DFT results

r²SCAN predicts that Zr2BSe (R-3m) has a formation energy of -1.2 eV atom⁻¹.